First-principles data

AM05 gives 3C-SiC (F-43m) a cell volume V of 82.65 Å³ and a number of atoms in the cell of 8.
HSE06 gives IrCuAl2 (P-6m2) a cell volume V (4 atoms) of 55.80 Å³ and a volume per atom of 13.95 Å³.
HSE06 predicts that NiLiF4 (P-421m) has a cell volume V of 125.8 Å³ and a number of atoms in the cell of 12.
PET-OMat-S (machine-learned potential) predicts that GaAlCoSc (Cmc21) has a cell volume V (16 atoms) of 251.9 Å³.
PBEsol gives alpha-AgGaO2 (R-3m) a cell volume V (hexagonal axes) of 143.3 Å³ and a number of atoms in the cell of 12.
r²SCAN predicts that As2S5 (Fdd2) has a cell volume V (Z = 8) of 1695 Å³ and a volume per atom of 30.27 Å³.
PBE predicts that fcc Cs has a cell volume V of 354.7 Å³ and a number of atoms in the cell of 4.
PBE gives paraelectric NbLiO3 a cell volume V (hexagonal axes, Z = 6) of 330.4 Å³ and a volume per atom of 11.01 Å³.
optB88-vdW gives L12 Ni3Ti a cell volume V (Z = 1) of 46.66 Å³.
PET-OMat-S (machine-learned potential) gives Co2Mg9Ca (P6/mmm) a cell volume V of 269.7 Å³ and a number of formula units Z of 1.
r²SCAN gives Pd4LaTe2 (P42/mnm) a cell volume V of 283.9 Å³ and a number of atoms in the cell of 14.
PBEsol predicts that ZnCa2N2 (I4/mmm) has a cell volume V (Z = 2) of 157.1 Å³.